## tetragonal Mg3Ag2Ga (P4/mmm, tetragonal)
DFT (r2SCAN) results
bulk modulus: 65 GPa

## hexagonal Hf6IrBi2 (P-62m, hexagonal)
DFT (r2SCAN) results
Bi-site field-gradient asymmetry parameter: 0.00